Simulation summary

compound	space group	measured	theory	remark	result
Sr₃Cu₂Sb₄	C2/m, no. 12	-	r2SCAN+rVV10	-	elastic constant (C11) 63.1 GPa; elastic constant (C12) 33.3 GPa; elastic constant (C13) 21.3 GPa; elastic constant (C22) 116 GPa; elastic constant (C23) 36.8 GPa; elastic constant (C33) 62.6 GPa
AgSn₂Se₃	Immm, no. 71	-	r2SCAN meta-GGA	-	elastic constant (C44) 17.7 GPa; elastic constant (C55) 26.8 GPa; elastic constant (C66) 20.0 GPa
BaSr₂Al₂As₄	C2/m, no. 12	-	r2SCAN+rVV10	-	elastic constant (C46) 0.8 GPa
C₉H₈Cl₃NO₂	P-1, no. 2	-	r2SCAN+rVV10	-	elastic constant (C24) 0.5 GPa; elastic constant (C25) 0.7 GPa; elastic constant (C26) -1.7 GPa; elastic constant (C34) -2.4 GPa; elastic constant (C35) -4.4 GPa; elastic constant (C36) 1.7 GPa
Ti₂CuZn₆	Cmmm, no. 65	-	r2SCAN meta-GGA	-	elastic constant (C44) 76.3 GPa; elastic constant (C55) 62.7 GPa; elastic constant (C66) 44.4 GPa
BaNiSb2	Cmcm	-	r2SCAN+rVV10	-	elastic constant (C11) 88.9 GPa; elastic constant (C12) 38.1 GPa; elastic constant (C13) 48.1 GPa; elastic constant (C22) 112 GPa; elastic constant (C23) 45.9 GPa; elastic constant (C33) 106 GPa
RbK₂PtO₂	Pnnm, no. 58	-	r2SCAN meta-GGA	-	elastic constant (C44) 16.3 GPa; elastic constant (C55) 12.7 GPa; elastic constant (C66) 27.5 GPa
Ta₃AsS₃	P6₃/m, no. 176	-	r2SCAN meta-GGA	-	elastic constant (C11) 155 GPa; elastic constant (C12) 51.7 GPa; elastic constant (C13) 89.8 GPa; elastic constant (C33) 195 GPa; elastic constant (C44) 76.7 GPa
AgAsO₃	R-3, no. 148	-	r2SCAN meta-GGA	-	elastic constant (C15) 2.9 GPa
Pr₃InO	Pm-3m, no. 221	-	r2SCAN meta-GGA	-	elastic constant (C11) 144 GPa; elastic constant (C12) 43.6 GPa; elastic constant (C44) 41.8 GPa
potassium hexachloromanganate(IV)	Fm-3m, no. 225	-	r2SCAN+U	-	elastic constant (C11) 26.5 GPa; elastic constant (C12) 12.7 GPa; elastic constant (C44) 11.7 GPa
Ti₄IrIn	C2/m, no. 12	-	r2SCAN meta-GGA	-	elastic constant (C44) 92.2 GPa; elastic constant (C55) 82.2 GPa; elastic constant (C66) 113 GPa; elastic constant (C15) -37.8 GPa; elastic constant (C25) -0.3 GPa; elastic constant (C35) 39.8 GPa
TiRuIrAl	F-43m, no. 216	-	r2SCAN meta-GGA	-	elastic constant (C11) 454 GPa; elastic constant (C12) 143 GPa; elastic constant (C44) 145 GPa
Pt₂AuGe₄	C2/m, no. 12	-	r2SCAN meta-GGA	elastically unstable	elastic constant (C44) -3.5 GPa; elastic constant (C55) 26.3 GPa; elastic constant (C66) 27.1 GPa; elastic constant (C15) 29.2 GPa; elastic constant (C25) 11.7 GPa; elastic constant (C35) -4.5 GPa
PdCuSb2	P-3m1	-	r2SCAN meta-GGA	-	elastic constant (C11) 132 GPa; elastic constant (C12) 91.2 GPa; elastic constant (C13) 68.9 GPa; elastic constant (C33) 166 GPa; elastic constant (C44) 31.8 GPa; elastic constant (C14) -0.1 GPa
UPtGa₅	P4/mmm, no. 123	-	r2SCAN meta-GGA	-	elastic constant (C11) 201 GPa; elastic constant (C12) 41.4 GPa; elastic constant (C13) 65.6 GPa; elastic constant (C33) 205 GPa; elastic constant (C44) 67.7 GPa; elastic constant (C66) 48.5 GPa
Zn₂MnO₃	Cc, no. 9	-	r2SCAN+U	-	elastic constant (C44) 30.5 GPa; elastic constant (C55) 29.4 GPa; elastic constant (C66) 42.1 GPa; elastic constant (C15) 19.1 GPa; elastic constant (C25) -16.7 GPa; elastic constant (C35) 0.4 GPa
Zr₃NbAl₁₂	P4mm, no. 99	-	r2SCAN meta-GGA	-	elastic constant (C11) 227 GPa; elastic constant (C12) 74.0 GPa; elastic constant (C13) 53.4 GPa; elastic constant (C33) 224 GPa; elastic constant (C44) 94.0 GPa; elastic constant (C66) 112 GPa
Zr₄GaC₂P	P-6m2, no. 187	-	r2SCAN meta-GGA	-	elastic constant (C11) 291 GPa; elastic constant (C12) 81.5 GPa; elastic constant (C13) 90.3 GPa; elastic constant (C33) 266 GPa; elastic constant (C44) 109 GPa
La₂Ti₄O₁₁	C2/c, no. 15	-	r2SCAN meta-GGA	-	elastic constant (C44) 67.6 GPa; elastic constant (C55) 70.7 GPa; elastic constant (C66) 64.0 GPa; elastic constant (C15) 11.7 GPa; elastic constant (C25) -10.5 GPa; elastic constant (C35) -13.3 GPa
Zr5MnFe4	P4/mmm	-	r2SCAN meta-GGA	-	elastic constant (C11) 215 GPa; elastic constant (C12) 57.5 GPa; elastic constant (C13) 72.2 GPa; elastic constant (C33) 158 GPa; elastic constant (C44) 37.3 GPa; elastic constant (C66) 35.6 GPa
Ba₂VOF₆	Cc, no. 9	-	r2SCAN+U and HSE06	-	elastic constant (C11) 101 GPa; elastic constant (C12) 43.5 GPa; elastic constant (C13) 40.3 GPa; elastic constant (C22) 96.9 GPa; elastic constant (C23) 48.3 GPa; elastic constant (C33) 109 GPa
Sc2MgZn3	P-3m1	-	r2SCAN meta-GGA	-	elastic constant (C11) 148 GPa; elastic constant (C12) 51.7 GPa; elastic constant (C13) 27.9 GPa; elastic constant (C33) 168 GPa; elastic constant (C44) 37.1 GPa; elastic constant (C14) 21.1 GPa
Y₆RhTe₅	C2/m, no. 12	-	r2SCAN+rVV10	-	elastic constant (C44) 40.9 GPa; elastic constant (C55) 38.9 GPa; elastic constant (C66) 32.3 GPa; elastic constant (C25) 10.7 GPa
VNi₂Zn	P4/mmm, no. 123	-	r2SCAN meta-GGA	-	elastic constant (C11) 338 GPa; elastic constant (C12) 89.1 GPa; elastic constant (C13) 158 GPa; elastic constant (C33) 270 GPa; elastic constant (C44) 129 GPa; elastic constant (C66) 45.3 GPa
Ca₂ZrVO₆	C2/m, no. 12	-	r2SCAN+U	-	elastic constant (C46) -8.0 GPa
Ca5(PO4)3F	P63/m	C11 = 141 GPa (fluorapatite, 298 K), C12 = 45 GPa (apatite), C13 = 57.5 GPa (fluorapatite, single crystal, 298 K, natural crystal, ultrasonic pulse superposition), C33 = 180.5 GPa (fluorapatite, single crystal, 298 K, natural crystal, ultrasonic pulse superposition), C44 = 42.51 GPa (fluorapatite, single crystal, 298 K, natural Durango crystal, adiabatic, ultrasonic pulse superposition)	r2SCAN meta-GGA	-	elastic constant (C11) 152 GPa; elastic constant (C12) 49.2 GPa; elastic constant (C13) 67.0 GPa; elastic constant (C33) 193 GPa; elastic constant (C44) 35.6 GPa
C₁₁H₁₀N₂O	Cc, no. 9	-	r2SCAN+rVV10	-	elastic constant (C46) 0.5 GPa
pseudowollastonite-type strontium germanate	C2/c, no. 15	-	r2SCAN meta-GGA	-	elastic constant (C44) 53.6 GPa; elastic constant (C55) 54.4 GPa; elastic constant (C66) 33.3 GPa; elastic constant (C15) -0.5 GPa; elastic constant (C25) -2.6 GPa; elastic constant (C35) 3.6 GPa
La₃ScSn₁₂	P4/mmm, no. 123	-	r2SCAN meta-GGA	-	elastic constant (C11) 78.9 GPa; elastic constant (C12) 51.1 GPa; elastic constant (C13) 50.8 GPa; elastic constant (C33) 80.1 GPa; elastic constant (C44) 32.0 GPa; elastic constant (C66) 31.9 GPa
Ti₃Ta₃Sn₂	R32, no. 155	-	r2SCAN meta-GGA	-	elastic constant (C11) 209 GPa; elastic constant (C12) 114 GPa; elastic constant (C13) 129 GPa; elastic constant (C33) 170 GPa; elastic constant (C44) 50.3 GPa; elastic constant (C14) 17.0 GPa
Y₂Ni₄GaSn₃	P-4m2, no. 115	-	r2SCAN meta-GGA	-	elastic constant (C11) 167 GPa; elastic constant (C12) 71.8 GPa; elastic constant (C13) 99.3 GPa; elastic constant (C33) 151 GPa; elastic constant (C44) 0.8 GPa; elastic constant (C66) 31.7 GPa